Task: estimate the r2SCAN+rVV10 result for Ba3NbAs3O (Pnma).
Answer: magnetic moment 0.00 μB/formula unit

Q: What does r2SCAN+rVV10 give for mercury(II) selenide (#167)?
A: The net moment per formula unit is 0.00 μB.